According to r²SCAN, ScTiW2C3 (Cm) has a unscreened plasma energy of free electrons of 4.14 eV, a least unscreened plasma energy over polarisations of 3.14 eV, a lowest plasmon of 22.81 eV, a sunlight absorbed by an opaque piece of 47 %, a daylight through a 10 nm film of 24 % and a width of hyperbolic range of 0.00 eV.

According to r²SCAN, Ca2Au9Bi (R-3m) has a unscreened plasma energy of free electrons of 3.85 eV, a least unscreened plasma energy over polarisations of 3.43 eV, a plasmonic quality −ε1/ε2 at 633 nm of 0.40, a sunlight absorbed by an opaque piece of 37 %, a daylight through a 10 nm film of 26 % and a width of hyperbolic range of 0.00 eV.

At the r²SCAN level, Ta5Ge3B (P6_3/mcm) shows a unscreened plasma energy of free electrons of 3.72 eV, a least unscreened plasma energy over polarisations of 3.41 eV, a lowest plasmon of 21.74 eV, a sunlight absorbed by an opaque piece of 41 %, a daylight through a 10 nm film of 22 % and a width of hyperbolic range of 0.00 eV.

According to r²SCAN, Mg2ZrIr (F-43m) has a unscreened plasma energy of free electrons of 2.86 eV, a lowest plasmon of 13.50 eV, a sunlight absorbed by an opaque piece of 51 %, a daylight through a 10 nm film of 15 % and a mean interband ε2 from 800 to 2500 nm of 15.

At the r²SCAN level, ScFe2Ga (Pmma) shows a unscreened plasma energy of free electrons of 3.71 eV, a least unscreened plasma energy over polarisations of 3.22 eV, a lowest plasmon of 14.68 eV, a plasmonic quality −ε1/ε2 at 633 nm of 0.08, a sunlight absorbed by an opaque piece of 42 % and a daylight through a 10 nm film of 23 %.

According to r²SCAN, YPdSi (Pmmn) has a unscreened plasma energy of free electrons of 3.15 eV, a least unscreened plasma energy over polarisations of 2.59 eV, a lowest plasmon of 15.56 eV, a sunlight absorbed by an opaque piece of 51 %, a daylight through a 10 nm film of 29 % and a width of hyperbolic range of 0.00 eV.

At the r²SCAN level, Cu5AlSi (Cmcm) shows a unscreened plasma energy of free electrons of 5.61 eV, a least unscreened plasma energy over polarisations of 5.05 eV, a lowest plasmon of 17.16 eV, a plasmonic quality −ε1/ε2 at 633 nm of 0.52, a sunlight absorbed by an opaque piece of 33 % and a daylight through a 10 nm film of 23 %.

At the r²SCAN level, ZrMnCo2Ir2Al2 (P-4m2) shows a unscreened plasma energy of free electrons of 2.16 eV, a least unscreened plasma energy over polarisations of 1.71 eV, a lowest plasmon of 18.64 eV, a sunlight absorbed by an opaque piece of 50 %, a daylight through a 10 nm film of 19 % and a width of hyperbolic range of 0.00 eV.

At the r²SCAN level, Sr2AuGe3 (Fmmm) shows a unscreened plasma energy of free electrons of 1.94 eV, a least unscreened plasma energy over polarisations of 1.42 eV, a lowest plasmon of 12.84 eV, a sunlight absorbed by an opaque piece of 56 %, a daylight through a 10 nm film of 25 % and a width of hyperbolic range of 0.00 eV.

According to r²SCAN, Sc2Ir12P7 (P-6) has a unscreened plasma energy of free electrons of 2.11 eV, a least unscreened plasma energy over polarisations of 1.73 eV, a lowest plasmon of 23.05 eV, a sunlight absorbed by an opaque piece of 51 %, a daylight through a 10 nm film of 24 % and a width of hyperbolic range of 0.00 eV.

According to r²SCAN, CeSc3Ru3 (R3m) has a unscreened plasma energy of free electrons of 3.02 eV, a least unscreened plasma energy over polarisations of 2.79 eV, a lowest plasmon of 12.86 eV, a sunlight absorbed by an opaque piece of 45 %, a daylight through a 10 nm film of 17 % and a width of hyperbolic range of 0.00 eV.

At the r²SCAN level, Sr2Au2Al (C2/c) shows a unscreened plasma energy of free electrons of 3.64 eV, a least unscreened plasma energy over polarisations of 2.85 eV, a lowest plasmon of 8.48 eV, a plasmonic quality −ε1/ε2 at 633 nm of 0.84, a sunlight absorbed by an opaque piece of 32 % and a daylight through a 10 nm film of 38 %.